Computed values

[OFR2] intermetallic MgLa2Al (P4/mmm, no. 123), neutral La antisite on the Al site, simulation box of 32 atoms: density of states within about 0.4 eV of the Fermi level = 0.904 states/eV per atom
[DFT-HSE06] Ba3MgAg3 (P-1): density of states within about 0.4 eV of the Fermi level = 0.588 states/eV per atom